Simulation summary

We ran HSE06 with r2SCAN's spin-orbit shift on PbO on BiITe and found that its computed bandgap of PbO is 3.56 eV.